Computed values

Task: estimate the GGA-PBE result for the (100) Ti₄CS surface (I4̄m2, no. 119) (8.9 Å film).
Answer: surface energy 1.08 J/m²

Task: estimate the r2SCAN meta-GGA result for the (100) rock-salt zirconium monoarsenide surface.
Answer: surface energy 0.66 J/m²

Q: What does PET-OMAD-S (machine-learned potential) give for the (112̄0) GaInS₃ surface (R3c, no. 161) (9.5 Å film)?
A: The surface energy is 0.41 J/m².

Q: What does r2SCAN meta-GGA give for the (213̄0) AlNiAc surface (P6̄2m, no. 189) (no spin)?
A: The surface energy is 1.01 J/m².

Q: What does PET-MAD-S 1.6 (machine-learned potential) give for the (100) ordered Zr₀.₅Ti₀.₅O₂ surface (I4̄m2, no. 119) (3.9 Å film)?
A: The surface energy is 0.77 J/m².

Task: estimate the r2SCAN meta-GGA result for the (100) surface of KPaO3 (Pm-3m).
Answer: surface energy 1.02 J/m²

Q: What does PET-OMat-S (machine-learned potential) give for the (010) surface of Mg4SeTe3 (Cm) (11.3 Å film)?
A: The surface energy is 0.28 J/m².

Task: estimate the r2SCAN+rVV10 result for the (001) HgZr surface (P4/mmm, no. 123).
Answer: surface energy 1.86 J/m²